tetragonal ScHfCuZn [#99] by AM05 → volume of the unit cell (4 atoms) 68.33 Å³, volume per atom 17.08 Å³
orthorhombic BSe [#42] by PET-MAD-S 1.6+D3(BJ) (machine-learned potential) → unit cell volume 256.1 Å³, number of atoms in the cell 16, volume per atom 16.00 Å³
orthorhombic SnGe$_{5}$ [#44] by MACE-MPA-0 (machine-learned potential) → unit-cell volume 301.3 Å³, number of formula units Z 2
monoclinic ErTiO$_{3}$Cl [#12] by r2SCAN → unit-cell volume (24 atoms) 350.2 Å³
tetragonal La$_{5}$Sb$_{4}$P [#139] by r2SCAN+rVV10 → cell volume V 668.6 Å³, number of formula units Z 2
cubic TiMnRhSi [#216] by r2SCAN → unit-cell volume 200.8 Å³, number of atoms in the cell 16
monoclinic Ta$_{2}$Ti$_{4}$CN$_{2}$ [#5] by PBEsol → unit cell volume (18 atoms) 225.3 Å³
monoclinic CrTi$_{4}$Se$_{8}$ [#12] by r2SCAN → unit cell volume (Z = 2) 547.6 Å³
La2GeTe4 [I-42d] by r2SCAN+rVV10 → volume of the unit cell (Z = 4) 874.2 Å³
triclinic NaAg$_{15}$Al$_{16}$Se$_{8}$S$_{24}$ [#1] by r2SCANh → unit cell volume 1413 Å³, number of formula units Z 1
BaPb2O3 [R-3m] by r2SCAN → unit cell volume (hexagonal axes) 430.9 Å³, number of formula units Z 3
MoW3Si4Ge4 [Immm] by PBEsol → cell volume 339.3 Å³, number of formula units Z 2, volume per atom 14.14 Å³
Fe2Au6Li [C2/m] by PBEsol → conventional cell volume (Z = 2) 277.5 Å³
CaIr5Si3 [P63/m] by r2SCAN → conventional cell volume (54 atoms) 815.4 Å³
orthorhombic AgAl [#67] by PET-OMAD-S (machine-learned potential) → unit-cell volume (16 atoms) 258.0 Å³, volume per atom 16.13 Å³
ilmenite NiTiO$_{3}$ by rigid-ion Morse (force field) → volume of the unit cell (hexagonal axes, 30 atoms) 311.8 Å³
orthorhombic NbWO$_{4}$ [#65] by r2SCAN → cell volume V (12 atoms) 136.7 Å³
hexagonal ScHfInN [#186] by PBEsol → volume of the unit cell (8 atoms) 132.3 Å³, volume per atom 16.54 Å³
NbPt2Al3 [P4/mmm] by TM → unit cell volume (6 atoms) 89.83 Å³
zinc-blende SiGe by MS2 → conventional cell volume (8 atoms) 171.2 Å³
monoclinic Li$_{2}$MgGeS$_{2}$Se$_{2}$ [#5] by r2SCAN → conventional cell volume (16 atoms) 356.0 Å³
monoclinic C$_{8}$N$_{4}$H$_{24}$BrCl [#4] by r2SCAN → cell volume 676.1 Å³, number of atoms in the cell 76, volume per atom 8.897 Å³
tetragonal CaBeSi [#109] by r2SCAN → cell volume (Z = 4) 224.8 Å³
hexagonal Zr$_{4}$C$_{2}$AsSe [#187] by MACE-MPA-0 (machine-learned potential) → unit cell volume (Z = 1) 132.7 Å³, volume per atom 16.59 Å³
orthorhombic Cd$_{2}$Zn$_{2}$SnGeO$_{8}$ [#25] by PBEsol → unit cell volume (14 atoms) 172.5 Å³
orthorhombic Cs$_{2}$Sn$_{2}$ICl$_{5}$ [#38] by r2SCAN+rVV10 → conventional cell volume (20 atoms) 727.2 Å³
Rb3NaMg4F12 [Im-3m] by PET-OMat-S (machine-learned potential) → unit cell volume 545.7 Å³, number of atoms in the cell 40
cubic Cd$_{4}$SeS$_{3}$ [#215] by Stillinger-Weber (force field) → volume of the conventional unit cell (8 atoms) 204.2 Å³, volume per atom 25.53 Å³
monoclinic CuVO$_{3}$ [#8] by r2SCAN → unit cell volume 145.8 Å³, number of formula units Z 2
rhombohedral CsAcSeTe [#160] by BEEF-vdW → conventional cell volume (hexagonal axes) 524.3 Å³, number of atoms in the cell 12, volume per atom 43.69 Å³
CdO [Fm-3m] by LDA → cell volume V (Z = 4) 101.7 Å³, volume per atom 12.72 Å³
NaCl-type CaS by PBE → unit cell volume (8 atoms) 186.8 Å³